Computed values

Formula & Space group & Case & Method & Result & experiment \\
\hline
tetragonal NaBF$_4$ & I$\bar{4}$2m & - & r²SCAN & mass density 2.64 g/cm3; signed distance to the hull of all other phases (positive above) 7 meV atom⁻¹; atomization energy per atom 4.97 eV/atom & NaBF4 (ferruccite, Cmcm): density 2.507 g/cm³ (calculated from X-ray cell) \\
orthorhombic SrSnO$_3$ & Pnma & carriers: holes & HSE06 with spin-orbit coupling where it matters, averaged at 300 K & direction-averaged hole mass from HSE06 2.01 m_0 & - \\
Ca2LaCu & Pnma & - & PBE & mass density 3.64 g/cm3; signed distance to the hull of all other phases (positive above) 52 meV atom⁻¹; atomization energy per atom 2.93 eV/atom; density of states at the Fermi level 1.18 per eV per atom & - \\
Tb4Nb2O11 & Cm & - & PBE & formation energy per atom -3.23 eV/atom & - \\
trigonal Pd$_3$AsSe$_5$ & P31m & - & r²SCAN & mass density 7.30 g/cm3; signed distance to the hull of all other phases (positive above) 57 meV atom⁻¹; atomization energy per atom 3.38 eV/atom; density of states at the Fermi level 0.24 per eV per atom & - \\
orthorhombic SmTl & Cmcm & - & PBE & mass density 9.65 g/cm3; signed distance to the hull of all other phases (positive above) 34 meV atom⁻¹; density of states at the Fermi level 1.02 per eV per atom & - \\
Ti$_2$CSn MAX phase & P6$_3$/mmc & under uniaxial strain of +2% in the [0001] direction, other dimensions fixed & PW91 & DOS within ~0.2 eV of E$_F$ 0.483 states/eV per atom & - \\
cubic RuTe$_2$ & - & - & r²SCAN & static relative permittivity 24.3 & - \\